First-principles data

Co₄Ge₆Mg (No. 121); r2SCAN meta-GGA; total magnetic moment per atom: 0.00 μB/atom
LiNaO₄U (No. 62); r2SCAN, of the electrons alone, at long wavelengths; index of refraction: 2.005; birefringence magnitude: 0.325
Ca₄STe₃ (No. 221); revPBE; conduction-band effective mass: 0.35 m_e
Rb3Ba2BiI4 (P2/m); r2SCAN meta-GGA; ρ_calc: 4.16 g/cm³; E_compound − E_competing phases: 23 meV per atom; cohesive energy: 3.01 eV per atom
BCHf₂ (No. 166); optB88-vdW; enthalpy of formation: -0.78 eV per atom
Ba₂HfS₄ (No. 139); HSE06 hybrid DFT; computed bandgap energy: 1.63 eV
Bi₂FSnTe₂ (No. 164); a learned potential, harmonic, on a structure that the potential relaxed and DFT didn't; lowest Γ-point optical phonon frequency from a machine-learned potential (negative if imaginary): -95 1/cm; maximum phonon frequency at Γ from a machine-learned interatomic potential (no NAC): 202 1/cm; lowest phonon frequency at cell-doubling wavevectors from a machine-learning potential (negative if imaginary): -122 1/cm; largest imaginary phonon frequency from a machine-learning potential (given as negative, 0 if none): -131 1/cm; highest phonon wavenumber calculated with a machine-learning force field: 204 1/cm
C₆Ca₂GaIr (No. 160); r2SCAN meta-GGA; enthalpy of formation: -0.30 eV per atom
AcGaO (No. 63); r2SCAN+rVV10; volume per atom: 23.2 Å3/atom
MgTiF₆ (magnesium hexafluorotitanate) (No. 225); DFT (PBE); computed bandgap energy: 4.57 eV
AgBi₂Na₂Sc (No. 115); r2SCAN+rVV10; total magnetic moment per atom: 0.00 μB/atom
Au2Sn3Sb (R-3); r2SCAN meta-GGA; ρ_calc: 9.60 g/cm³; cohesive energy: 3.25 eV per atom; density of states at the Fermi level: 0.52 per eV per atom
MnSiF₆ (manganese hexafluorosilicate) (No. 149); PET-OMat; thermal pressure coefficient at 300 K from a machine-learning potential: 1.94 MPa/K
LaLiMnTe₃ (No. 63); r2SCAN meta-GGA; maximum spin polarization of the current over all directions: 0.0 %; maximum altermagnetic splitting ΔE_max: 0.00 eV; mean altermagnetic band splitting: 0.000 eV; energy of the lowest non-altermagnetic order relative to the lowest altermagnetic order: -0.6 meV per magnetic atom
Ba3CaNd8Pd4O20 (I4), element: Ca; a learned potential, harmonic, on a structure that the potential relaxed and DFT didn't; lowest Γ-point optical phonon frequency from a machine-learned potential (negative if imaginary): 75 1/cm; maximum phonon frequency at Γ from a machine-learned interatomic potential (no NAC): 704 1/cm; lowest phonon frequency at cell-doubling wavevectors from a machine-learning potential (negative if imaginary): 53 1/cm; largest imaginary phonon frequency from a machine-learning potential (given as negative, 0 if none): 0 1/cm; highest phonon wavenumber calculated with a machine-learning force field: 706 1/cm; average phonon frequency from a machine-learning interatomic potential: 276 1/cm
BiCl₃ (bismuth trichloride) (No. 148); HSE06+D3; enthalpy of formation: -1.08 eV per atom [experiment: BiCl3 (phase not stated): formation enthalpy = -379.1 kJ/mol, or -0.9823 eV/atom (298 K)]